First-principles data

TaPt2Se3 in P2_1/m; r2SCAN+rVV10; small-sphere absorption in water over the 400–700 nm range 11 μm²/μm³; small-sphere absorption in water over the 700–1350 nm range 5.6 μm²/μm³
C14H8Cu2N14 in P2_1/c; r2SCAN+rVV10; E_form 0.21 eV per atom